DFT-PBEsol gives SrPdP (P6̄m2) a cell volume (Z = 1) of 64.31 Å³.

DFT-r2SCAN predicts that Rh₆ZnP₄ (P6̄m2) has a cell volume (11 atoms) of 149.4 Å³.

DFT-PBEsol gives SrLaVO₄ (Cmmm) a cell volume (28 atoms) of 366.4 Å³.

r²SCAN+rVV10 gives SrMgAg₂Zn₂ (P3̄m1) a cell volume (Z = 1) of 127.9 Å³.

DFT-HSE06 gives Ag2AlGaSe2Te2 (C2) a cell volume (16 atoms) of 445.7 Å³.

DFT-r2SCAN predicts that NaRhS₂ (R3m) has a cell volume (hexagonal axes) of 215.4 Å³ and a number of formula units Z of 3.

PET-OMAD-S (machine-learned potential) predicts that GaAlN₂ (P3m1) has a cell volume of 43.72 Å³ and a number of formula units Z of 1.

DFT-r2SCAN gives Ba₂FeMoO₆ (P6₃mc) a cell volume (Z = 2) of 273.8 Å³.

SevenNet-0 (machine-learned potential) predicts that Cs3YbF6 (Fm-3m) has a cell volume (40 atoms) of 975.4 Å³.

vdW-DF-cx predicts that Ba₄Bi₂O (I4mm) has a cell volume (Z = 2) of 510.7 Å³ and a volume per atom of 36.48 Å³.

r²SCAN+rVV10 predicts that Tl₃AsS₃ (R3m) has a cell volume (hexagonal axes) of 554.4 Å³ and a number of formula units Z of 3.

vdW-DF-cx predicts that Cr3C2 (Pnma) has a cell volume (20 atoms) of 171.4 Å³.